First-principles data

At the r²SCAN level, tetragonal RbTaO$_{3}$ shows a cell volume V of 66.45 Å³ and a number of atoms in the cell of 5.